Calculated properties

Ta4Ga2C (space group Pbam) | DFT (r2SCAN) | permittivity at 633 nm (ε1): 8.0 | permittivity at 633 nm (ε2): 21
Ta3SBr7 (space group Cm) | HSE06+SOC | undoped Seebeck coefficient (best conducting, 900 K): -698 μV/K | undoped Seebeck coefficient (second, 900 K): -401 μV/K | undoped Seebeck coefficient (third, 900 K): -90 μV/K
TiNiRuPt (space group Pmmm) | DFT (r2SCAN) | states at Fermi level with spin-orbit coupling: 0.84 per eV per atom | cohesive energy with spin-orbit coupling: 5.70 eV/atom
Ga2SSeTe (space group Cm) | DFT (r2SCAN) | transverse speed of sound in a polycrystal: 2.068 km/s | elastic Debye temperature: 228.5 K